Computed values

Formula	Symmetry	Method	E_above_hull [meV atom⁻¹]	Cohesion energy [eV atom⁻¹]	DOS at EF [per eV per atom]	Band-structure Sommerfeld coefficient γ_band [mJ/(mol K²)]	Calculated density [g/cc]	Formation energy per atom including spin-orbit coupling [eV atom⁻¹]
intermetallic TaMn3Pt12	P4/mmm, tetragonal	r²SCAN	11	5.96	0.64	24.2	18.42	-0.572